r2SCAN gives Ga4RuCo2 [I4/mmm] an energy above hull (E_hull) of 84 meV/atom, an atomisation energy per atom of 4.08 eV per atom, a D(EF) of 0.25 per eV per atom, an unenhanced Sommerfeld coefficient γ of 4.13 mJ/(mol K²) and a crystallographic density Dx of 8.63 g/cc.
r2SCAN predicts that ordered YAu2In0.5Al1.5 [P-4m2] has an energy above hull (E_hull) of 34 meV/atom, an atomisation energy per atom of 4.23 eV per atom, a D(EF) of 0.45 per eV per atom, an unenhanced Sommerfeld coefficient γ of 5.35 mJ/(mol K²), a crystallographic density Dx of 9.50 g/cc and a formation energy per atom including spin-orbit coupling of -0.751 eV per atom.
r2SCAN predicts that ZrRh3Ga2 [P-3m1] has an energy above hull (E_hull) of 31 meV/atom, an atomisation energy per atom of 5.46 eV per atom, a D(EF) of 0.62 per eV per atom, an unenhanced Sommerfeld coefficient γ of 8.76 mJ/(mol K²) and a crystallographic density Dx of 10.02 g/cc.
r2SCAN predicts that AlTi3N [C2/m] has an energy above hull (E_hull) of 71 meV/atom, an atomisation energy per atom of 5.50 eV per atom, a D(EF) of 0.43 per eV per atom, an unenhanced Sommerfeld coefficient γ of 5.05 mJ/(mol K²) and a crystallographic density Dx of 4.40 g/cc.
r2SCAN+U gives SrMo3O6(PO4)2 [P21/m] a vibrational entropy S_vib at T = 50 K of 30 J/(mol K), a vibrational entropy S_vib at T = 100 K of 102 J/(mol K), a vibrational entropy S_vib at T = 200 K of 250 J/(mol K), a vibrational entropy S_vib at T = 298 K of 372 J/(mol K), a vibrational entropy S_vib at T = 600 K of 648 J/(mol K) and a vibrational entropy S_vib at T = 1000 K of 884 J/(mol K).
r2SCAN gives Sn2In3Mg3 [Pmmm] an energy above hull (E_hull) of 81 meV/atom, an atomisation energy per atom of 2.42 eV per atom, a D(EF) of 0.40 per eV per atom, an unenhanced Sommerfeld coefficient γ of 7.52 mJ/(mol K²), a crystallographic density Dx of 5.68 g/cc and a formation energy per atom including spin-orbit coupling of -0.066 eV per atom.
PBEsol+DMFT gives V5MnB8 [C2] a Sommerfeld coefficient γ of 29.55 mJ/(mol K²).
r2SCAN gives AgLa5Si3 [P-62m] an energy above hull (E_hull) of 91 meV/atom, an atomisation energy per atom of 4.62 eV per atom, a D(EF) of 0.41 per eV per atom, an unenhanced Sommerfeld coefficient γ of 8.73 mJ/(mol K²) and a crystallographic density Dx of 5.85 g/cc.
r2SCAN gives BiAg6F12 [P-1] an isochoric heat capacity CV at T = 50 K of 162 J/(mol K), an isochoric heat capacity CV at T = 100 K of 293 J/(mol K), an isochoric heat capacity CV at T = 200 K of 403 J/(mol K), an isochoric heat capacity CV at T = 298 K of 439 J/(mol K), an isochoric heat capacity CV at T = 600 K of 464 J/(mol K) and an isochoric heat capacity CV at T = 1000 K of 471 J/(mol K).
r2SCAN predicts that CrMn2GeS6 [R3] has a vibrational entropy S_vib at T = 50 K of 18 J/(mol K), a vibrational entropy S_vib at T = 100 K of 74 J/(mol K), a vibrational entropy S_vib at T = 200 K of 192 J/(mol K), a vibrational entropy S_vib at T = 298 K of 278 J/(mol K), a vibrational entropy S_vib at T = 600 K of 444 J/(mol K) and a vibrational entropy S_vib at T = 1000 K of 570 J/(mol K).
a learned potential, harmonic, at constant volume, without any electrons' part, on a structure that the potential relaxed and DFT didn't gives IrB (iridium monoboride) [P-6m2] a harmonic phonon heat capacity at 298 K calculated with a machine-learned potential of 39.0 J/(mol K).
PBEsol+DMFT gives FeMo2Ta3 [P4/mmm] a Sommerfeld coefficient γ of 16.668 mJ/(mol K²).
r2SCAN gives Nb5Ta [Cmmm] an energy above hull (E_hull) of 2 meV/atom, an atomisation energy per atom of 6.69 eV per atom, a D(EF) of 1.39 per eV per atom, an unenhanced Sommerfeld coefficient γ of 19.62 mJ/(mol K²), a crystallographic density Dx of 9.91 g/cc and a formation energy per atom including spin-orbit coupling of -0.001 eV per atom.
r2SCAN predicts that CuTiSi [Pnma] has a vibrational entropy S_vib at T = 50 K of 3.3 J/(mol K), a vibrational entropy S_vib at T = 100 K of 17.1 J/(mol K), a vibrational entropy S_vib at T = 200 K of 48.6 J/(mol K), a vibrational entropy S_vib at T = 298 K of 73.5 J/(mol K), a vibrational entropy S_vib at T = 600 K of 122.1 J/(mol K) and a vibrational entropy S_vib at T = 1000 K of 159.6 J/(mol K).
r2SCAN gives Mn2Cu3Sr4O4S4 [Ibam] an energy above hull (E_hull) of 21 meV/atom, an atomisation energy per atom of 4.75 eV per atom, a D(EF) of 0.05 per eV per atom, an unenhanced Sommerfeld coefficient γ of 1.9 mJ/(mol K²) and a crystallographic density Dx of 5.11 g/cc.
PBEsol+DMFT gives PbCu2RhSc4 [R-3m] a Sommerfeld coefficient γ of 16.120 mJ/(mol K²).
PBEsol+DMFT predicts that ordered Ta0.5Nb2.5Te4 [Pm] has a Sommerfeld coefficient γ of 11.109 mJ/(mol K²).
r2SCAN+rVV10 gives Ag7Te5 [C2/m] an energy above hull (E_hull) of 85 meV/atom, an atomisation energy per atom of 2.88 eV per atom, a D(EF) of 0.43 per eV per atom, an unenhanced Sommerfeld coefficient γ of 12.0 mJ/(mol K²), a crystallographic density Dx of 7.81 g/cc and a formation energy per atom including spin-orbit coupling of 0.018 eV per atom.
PBEsol+DMFT predicts that Nb2VZr [Imm2] has a Sommerfeld coefficient γ of 34.068 mJ/(mol K²).
r2SCAN gives Fe60Co29Nb11 metallic glass (at.%) (remark: a learned potential made the glass; some cells are partly ordered) a vibrational entropy at room temperature of 3.62 k_B per atom and a zero-point vibrational energy (ZPVE) of 35.7 meV/atom.
r2SCAN predicts that AlPd2Sr [R-3m] has an energy above hull (E_hull) of 26 meV/atom, an atomisation energy per atom of 4.17 eV per atom, a D(EF) of 0.41 per eV per atom, an unenhanced Sommerfeld coefficient γ of 3.84 mJ/(mol K²) and a crystallographic density Dx of 6.15 g/cc.
r2SCAN gives ZnAgSr2 [P4/mmm] an energy above hull (E_hull) of 54 meV/atom, an atomisation energy per atom of 2.17 eV per atom, a D(EF) of 0.81 per eV per atom, an unenhanced Sommerfeld coefficient γ of 7.68 mJ/(mol K²) and a crystallographic density Dx of 4.91 g/cc.
r2SCAN, harmonic gives GaBeIr2 [Fm-3m] (element: Be) an edge wavenumber ratio ν_high/ν_low for the first gap in the r2SCAN lattice vibration spectrum (1 in the absence of a gap) of 1.25, a r2SCAN-calculated energy of zero-point motion of 38.8 meV/atom, a r2SCAN vibrational entropy at 298 K of 116.8 J/(mol K), a centroid of the Be-projected phonon DOS calculated with r2SCAN of 345 cm^-1, a mean force constant of Be (r2SCAN) of 64 N/m and a single-axis r.m.s. atomic displacement √⟨u²⟩ of Be at T = 0 K (r2SCAN meta-GGA) of 0.0744 Å.
r2SCAN predicts that Nb2Zn3Ga [R-3m] has an energy above hull (E_hull) of 3 meV/atom, an atomisation energy per atom of 3.66 eV per atom, a D(EF) of 0.48 per eV per atom, an unenhanced Sommerfeld coefficient γ of 6.72 mJ/(mol K²) and a crystallographic density Dx of 8.41 g/cc.
Measurements on TeO2 (P41212) find a heat capacity of 63.9 J/(mol K) (298 K). r2SCAN+rVV10 predicts that TeO2 (tellurium dioxide) [C2/c] has an isochoric heat capacity CV at T = 50 K of 13.5 J/(mol K), an isochoric heat capacity CV at T = 100 K of 27.0 J/(mol K), an isochoric heat capacity CV at T = 200 K of 45.9 J/(mol K), an isochoric heat capacity CV at T = 298 K of 57.0 J/(mol K), an isochoric heat capacity CV at T = 600 K of 69.3 J/(mol K) and an isochoric heat capacity CV at T = 1000 K of 72.6 J/(mol K).
PET-OMAD-S (machine-learned potential) gives half-Heusler AlLiSi an isotropically averaged linear thermal expansion coefficient (TEC) at room temperature of 11.04 10⁻⁶/K, an average Grüneisen parameter at room temperature of 1.053, a Cp at room temperature of 63.99 J/(mol K) and an entropy at 298.15 K of 61.92 J/(mol K).
r2SCAN gives TaCe8S17 [C2/m] an energy above hull (E_hull) of 6 meV/atom, an atomisation energy per atom of 5.50 eV per atom, a D(EF) of 0.91 per eV per atom, an unenhanced Sommerfeld coefficient γ of 55.9 mJ/(mol K²), a crystallographic density Dx of 5.06 g/cc and a formation energy per atom including spin-orbit coupling of -2.043 eV per atom.
r2SCAN+U predicts that Mn3Cr5O16 [Cm] has an energy above hull (E_hull) of 102 meV/atom, a D(EF) of 0.27 per eV per atom, an unenhanced Sommerfeld coefficient γ of 15.4 mJ/(mol K²) and a crystallographic density Dx of 4.59 g/cc.
r2SCAN gives Sc3S [Cmcm] an isochoric heat capacity CV at T = 50 K of 16.4 J/(mol K), an isochoric heat capacity CV at T = 100 K of 53.2 J/(mol K), an isochoric heat capacity CV at T = 200 K of 83.6 J/(mol K), an isochoric heat capacity CV at T = 298 K of 92.0 J/(mol K), an isochoric heat capacity CV at T = 600 K of 97.6 J/(mol K) and an isochoric heat capacity CV at T = 1000 K of 99.2 J/(mol K).
r2SCAN gives Pd7MnAs2 [I4/mmm] an energy above hull (E_hull) of 19 meV/atom, an atomisation energy per atom of 4.17 eV per atom, a D(EF) of 0.36 per eV per atom, an unenhanced Sommerfeld coefficient γ of 8.5 mJ/(mol K²) and a crystallographic density Dx of 9.87 g/cc.
r2SCAN+rVV10 gives BiCa2F [P21/c] an isochoric heat capacity CV at T = 50 K of 34.0 J/(mol K), an isochoric heat capacity CV at T = 100 K of 62.4 J/(mol K), an isochoric heat capacity CV at T = 200 K of 85.6 J/(mol K), an isochoric heat capacity CV at T = 298 K of 92.8 J/(mol K), an isochoric heat capacity CV at T = 600 K of 98.0 J/(mol K) and an isochoric heat capacity CV at T = 1000 K of 99.2 J/(mol K).
r2SCAN predicts that Sn4CdRb3 [Pmmn] has an energy above hull (E_hull) of 19 meV/atom, an atomisation energy per atom of 2.33 eV per atom, a D(EF) of 0.30 per eV per atom, an unenhanced Sommerfeld coefficient γ of 5.60 mJ/(mol K²), a crystallographic density Dx of 4.31 g/cc and a formation energy per atom including spin-orbit coupling of -0.282 eV per atom.